Within G0W0 from HSE06, CsRb2KS4 [No. 156] is found to have a min. E_g^dir (G0W0, HSE06 start) of 4.18 eV and a minimum direct gap minus fundamental gap (G0W0 on HSE06) of 0.00 eV.